DFT results

| Formula | Symmetry | Theory | Remark | Result |
|---|---|---|---|---|
| Co4AlIn2Ge | Pmmm, no. 47 | PBEsol+SOC | another spin order may be lower | total magnetic moment 1.89 μB/formula unit |
| MnBr2 | R-3, no. 148 | r2SCAN+U+rVV10 | the magnetic order is undecided | net magnetic moment 1.67 μB per formula unit |
| CaLaAgS3 | C2/m, no. 12 | r2SCAN+rVV10 | - | total spin moment per formula unit 0.00 μB |
| SrCr2Sb2 | P-3m1, no. 164 | DFT-LDA | another spin order may be lower | magnetic moment per formula unit 7.34 μB |
| PuSb | Fm-3m | HSE | doubtful: the cells may be in different spin or electronic states, so their differences needn't come from the stated change; other calculations of this phase find no net moment | net magnetic moment 5.07 μB per formula unit |
| La12In3Sn | P4/mmm, no. 123 | r²SCAN | - | total magnetic moment per formula unit 3.38 μB |
| La2MnCoPb2 | P-4m2 | GGA-PBEsol | another spin order may be lower | total spin moment per formula unit 4.51 μB |
| CrMoPt6 | P-6m2, no. 187 | HSE | another spin order may be lower | total spin moment per formula unit 4.33 μB |
| Gd2CuO4 | I4/mmm, no. 139 | OFR2 | other calculations of this phase find no net moment | magnetic moment per formula unit 13.98 μB |
| FePtPd | Imm2 | PBE+rVV10L | - | magnetic moment 3.65 μB per formula unit |
| ScNi3B | Pm-3m, no. 221 | r²SCAN | - | total magnetic moment per formula unit 0.00 μB |
| KCoN | Pnma, no. 62 | r²SCAN | - | magnetic moment per formula unit 0.00 μB |
| AcP | Fm-3m, no. 225 | HSE | - | net magnetic moment per f.u. 0.00 μ_B |
| WRe2S5Te | P3m1, no. 156 | r2SCAN+D3(BJ)+SOC | doubtful; another spin order may be lower | total magnetic moment 0.94 μB per formula unit |
| MgHgZn2Se4 | I-42m, no. 121 | r2SCAN+rVV10 | - | total magnetic moment 0.00 μB per formula unit |
| MnFe4Al3 | P4/mmm, no. 123 | GGA-PBEsol | doubtful | net magnetic moment per f.u. 2.84 μ_B |
| BaVO3 | P6_3/mmc, no. 194 | GGA-PBE | - | net moment per formula unit 0.18 μB |
| Fe6Co2N | I4/mmm, no. 139 | r²SCAN | - | magnetic moment 20.3 μB/formula unit |
| MgNiPt6 | P4/mmm, no. 123 | r²SCAN | - | magnetic moment per formula unit 0.00 μB |
| RbCoF3 | Pm-3m | MS2 | in its own antiferromagnetic order | net magnetic moment per f.u. 0.00 μ_B |
| Na2(HF2)F2 | P2/m, no. 10 | r2SCAN+rVV10 | the magnetic order is undecided | total magnetic moment 1.00 μB/formula unit |
| NbWO5(OH) | P1, no. 1 | r²SCAN | - | net magnetic moment 0.00 μB/formula unit |
| SrSi7N10 | Pc, no. 7 | r2SCAN+rVV10 | - | total magnetic moment 0.00 μB per formula unit |
| KLuInF7 | Amm2, no. 38 | r²SCAN | - | total spin moment 0.00 μB/formula unit |